First-principles data

Q: What does HSE06 give for BaCdIn3 (No. 107)?
A: The cell volume V is 296.0 Å³ and the number of atoms in the cell is 10.